Calculations on orthorhombic Mn1 Sb1 Se3 [No. 62] with r2SCAN+rVV10 (remark: metallic, and in good metals electrons carry most of the heat) yield a K/μ of 2.25, a compressional wave velocity of 3.29 km/s, a transverse wave speed c_T of 1.74 km/s, an average speed of sound of 1.94 km/s, a θ_Debye of 201 K and an amorphous limit of the lattice thermal conductivity of 0.45 W/m-K.
Calculations on hexagonal Co1 Hf6 In2 [No. 189] with r²SCAN (remark: metallic, and in good metals electrons carry most of the heat) yield a K/μ of 1.89, a compressional wave velocity of 4.09 km/s, a transverse wave speed c_T of 2.28 km/s, an average speed of sound of 2.54 km/s, a θ_Debye of 275 K and an amorphous limit of the lattice thermal conductivity of 0.64 W/m-K.